Simulation summary

With r2SCAN, we obtain for GaSc2C MAX phase a unit cell volume (Z = 2) of 137.9 Å³.
Calculations on Ga3As2Sb (Imm2) with PBEsol yield a conventional cell volume of 297.3 Å³, a number of formula units Z of 2 and a volume per atom of 24.77 Å³.
With r2SCAN, we obtain for Al6VTi (P4/mmm, No. 123) a cell volume V of 120.3 Å³, a number of formula units Z of 1 and a volume per atom of 15.04 Å³.
With HSE06, we obtain for AlIn6N6Sb (R3m, No. 160) a volume of the unit cell (hexagonal axes) of 709.6 Å³ and a number of formula units Z of 3.
Calculations on Mg2FeTi3N6 (C2/m) with r2SCAN yield a volume of the conventional unit cell (24 atoms) of 231.4 Å³.
With PET-OMat-S (machine-learned potential), we obtain for Ga3AlMn16Ti4 (P-43m, No. 215) a volume of the conventional unit cell of 296.8 Å³ and a number of formula units Z of 1.
Calculations on powellite (MoCaO4) with r²SCAN+rVV10 yield a unit-cell volume of 305.9 Å³ and a number of formula units Z of 4.
Calculations on Pd3Sb2S8 (P-3m1) with r²SCAN+D3(BJ) yield a cell volume (Z = 1) of 325.0 Å³.
With r²SCAN+D4, we obtain for Bi4Pt3Te2 (C2/m, No. 12) a cell volume V (Z = 2) of 477.9 Å³ and a volume per atom of 26.55 Å³.
With r²SCAN+D4, we obtain for NdTe5 (Pnma) a cell volume of 849.1 Å³ and a number of formula units Z of 4.
Calculations on In2ZnCe2Li (P-6m2, No. 187) with PBE yield a conventional cell volume (6 atoms) of 142.3 Å³ and a volume per atom of 23.72 Å³.
With PBE, we obtain for V2S5 (Cmmm, No. 65) a unit cell volume (Z = 2) of 307.6 Å³.
Calculations on Ni6Pt2Fe6CoMn (Cm, No. 8) with PET-OMat-S (machine-learned potential) yield a cell volume V (Z = 2) of 383.9 Å³.
Calculations on La2O3 (P4_2/nmc, No. 137) with r2SCAN yield a unit-cell volume (40 atoms) of 734.4 Å³ and a volume per atom of 18.36 Å³.
Calculations on Ti2ScB6 (P6/mmm, No. 191) with HSE06 yield a conventional cell volume of 159.7 Å³, a number of formula units Z of 2 and a volume per atom of 8.873 Å³.
With r2SCAN, we obtain for CdPt5P (P4/mmm, No. 123) a volume of the conventional unit cell (Z = 1) of 109.9 Å³.
Calculations on D022 HfAl3 (I4/mmm) with MACE-MPA-0 (machine-learned potential) yield a unit cell volume (8 atoms) of 135.0 Å³.
With HSE06, we obtain for CuGa4MnSe8 (R3m) a unit-cell volume (hexagonal axes, 42 atoms) of 913.1 Å³.
With PBEsol, we obtain for fluorite-type SnO2 a conventional cell volume (12 atoms) of 130.6 Å³ and a volume per atom of 10.89 Å³.
Calculations on In4PAs3 (Cm, No. 8) with GFN1-xTB (tight binding) yield a unit cell volume (32 atoms) of 885.1 Å³.
With LDA, we obtain for Na2TeCl2Br4 (I4/m, No. 87) a cell volume of 494.5 Å³, a number of atoms in the cell of 18 and a volume per atom of 27.47 Å³.
With CAM-B3LYP, we obtain for AlGaNa2O4 (I-4, No. 82) a unit-cell volume of 200.9 Å³, a number of formula units Z of 2 and a volume per atom of 12.56 Å³.
Calculations on Co3Ta (R-3m, No. 166) with EAM (force field) yield a conventional cell volume (hexagonal axes, Z = 9) of 441.3 Å³.
Calculations on Li3AlH6 (R-3) with r2SCAN yield a unit-cell volume (hexagonal axes, Z = 6) of 519.6 Å³.